Calculated properties

At the DFT (r2SCAN) level, Cu₂HPTe₄ in P1, no. 1 (remark: doubtful: it includes the strain energy of another functional's geometry) shows a heat of formation of 0.07 eV per atom.

According to hybrid DFT (HSE06), HfGe in Cmcm, no. 63 (remark: doubtful: it includes the strain energy of another functional's geometry) has a heat of formation of -0.70 eV per atom.

According to DFT (r2SCAN), CdPb₂SSe₂ in Imm2, no. 44 (remark: doubtful) has an electron band mass of 0.23 m_0.

According to DFT (r2SCAN), ZrHf₂B₄N in R3̄m, no. 166 has a shear modulus of 221 GPa and a Young's modulus of 515 GPa.

At the r2SCAN+rVV10 level, ordered Sc₁.₅In₀.₅N in P6₃/mmc, no. 194 shows a heat of formation of -1.69 eV per atom.

At the r2SCAN+SOC level, ordered W₀.₈₇₅Mo₀.₁₂₅Se₂ in P6̄m2, no. 187 (remark: The undoped crystal's own electrons and holes change the coefficient by 10 μV/K or more up to 10¹⁸ per cm³ at 900 K, and the second set's often at heavier doping and lower temperature too. Those values hang on the gap, and on giving electrons and holes the same relaxation time. r2SCAN usually makes a gap too narrow. HSE06 gives these bands a gap of 1.40 eV) shows an undoped electrical conductivity over relaxation time along the a axis at 600 K of 0.00032 ×10¹⁸ per Ω m s, an undoped electrical conductivity over relaxation time along the a axis at 900 K of 0.020 ×10¹⁸ per Ω m s, an undoped electrical conductivity over relaxation time along the c axis at 600 K of 0.00027 ×10¹⁸ per Ω m s and an undoped electrical conductivity over relaxation time along the c axis at 900 K of 0.013 ×10¹⁸ per Ω m s.

According to r2SCAN+rVV10, Tl2MgTe2 in Ibam has a n(Tl 6s) per atom summed over filled states of 1.9, an occupied Tl 6s band centre relative to the VBM of -4.81 eV, a n(Tl 6p) per atom summed over filled states of 1.1, a n(Te 5s) per atom summed over filled states of 1.8, an occupied Te 5s band centre relative to the VBM of -10.41 eV and a n(Te 5p) per atom summed over filled states of 4.7.

At the hybrid DFT (HSE06) level, a tin–tin defect pair (Sn_Zn–Sn_Zn) in ZnO (remark: shallow levels aren't counted) shows a lower limit of the stable charge-state range of 2 e.

At the HSE06+SOC level, β-WP₂ shows an intrinsic σ/τ at 300 K of 93 ×10¹⁸ per Ω m s, an intrinsic σ/τ at 600 K of 94 ×10¹⁸ per Ω m s and an intrinsic σ/τ at 900 K of 96 ×10¹⁸ per Ω m s.

According to r2SCAN+rVV10 with HSE06 band edges, a substitutional tantalum impurity at the molybdenum site (Ta_Mo) in MoTe₂ in P6̄m2, no. 187 (site 2h at 1/3 2/3 0.32, in the growth that favours it most) has an E_form (EF at midgap) of 0.01 eV.

According to DFT (r2SCAN), Au₃Cu₃Pt₂ in Immm, no. 71 has a second-order elastic constant C44 of 39.2 GPa, a second-order elastic constant C55 of 66.9 GPa and a second-order elastic constant C66 of 65.8 GPa.

According to DFT (r2SCAN), Sr₂AsN₂ in C2/m, no. 12 has a compression modulus of 33 GPa.

At the DFT (r2SCAN) level, ScGeV2N2 in P63/mmc shows a compression modulus of 169 GPa.

At the HSE06+SOC level, electrons in MoSeS in P-3m1 shows a thermopower S with 1e+18 carriers/cm³ at 900 K of -748 uV/K, a thermopower S with 1e+19 carriers/cm³ at 900 K of -559 uV/K, a thermopower S with 1e+20 carriers/cm³ at 900 K of -362 uV/K and a thermopower S with 1e+21 carriers/cm³ at 900 K of -175 uV/K.

At the DFT (LDA) level, Nb₂CaSe₆ in C2/m, no. 12 (remark: doubtful: the gap is so narrow that the bands may be inverted) shows an electron band mass of 0.95 m_0.

According to hybrid DFT (HSE06), a substitutional rhodium impurity at the titanium site (Rh_Ti) in non-crystalline TiO₂ (mean over sites) (remark: this method failed its lab check; a learned potential made the glass) has an effective U for charge state 0 of 0.50 eV, an effective U for charge state -1 of 1.12 eV and an effective U for charge state -2 of 0.39 eV.

According to DFT (r2SCAN), Nb₅Ge₃C(213̄2) surface in P6₃/mcm, no. 193 has an E_surf of 2.17 J m⁻².

At the rVV10 level, PbAt₂ in P6₃mc, no. 186 (+1.2% uniaxial strain along [11-20]) shows a calculated E_gap of 1.31 eV.

At the DFT (r2SCAN) level, Al₄Ga₂Ag₅ in C2/m, no. 12 shows a real part of the dielectric constant at a wavelength of 633 nm of -23 and an imaginary part of the relative permittivity at 633 nm of 27.

At the r2SCAN+rVV10 level, Mg₂Ge(111) (Fm3̄m) with a WC(101̄1) (P6̄m2) overlayer shows a shortest distance across the interface of 2.22 Å and an interfacial dipole shift of 1.40 eV.

According to DFT (r2SCAN), Cu₃AgI₄ in R3m, no. 160 has a V/N of 29.1 Å^3/atom.

According to r2SCAN+rVV10, the (111) surface of LaPt2Si2 in P4/nmm has an E_surf of 1.60 J m⁻².

According to r2SCAN+rVV10, MnSbSe₄ in C2/m, no. 12 has a DOS(EF) (with SOC) of 0.27 per eV per atom.

At the DFT (r2SCAN) level, O on N's site next to interstitial H in wurtzite GaN in P63mc shows a binding energy (O_N (q = +1) + Hᵢ (q = +1) ⇌ (O_N–Hᵢ) (q = +2), > 0 is attractive) of -0.52 eV and a binding energy (O_N (q = +1) + Hᵢ (q = -1) ⇌ (O_N–Hᵢ) (q = 0), > 0 is attractive) of 0.96 eV.